1. AgInSe₂ (silver indium selenide) in R-3m: r2SCAN meta-GGA cell volume V (hexagonal axes, Z = 3) 270.9 Å³, volume per atom 22.57 Å³
2. Ni-Ag-Cu compound Ni₆AgCu in C2/m: SevenNet-0 (machine-learned potential) conventional cell volume (Z = 2) 188.7 Å³, volume per atom 11.79 Å³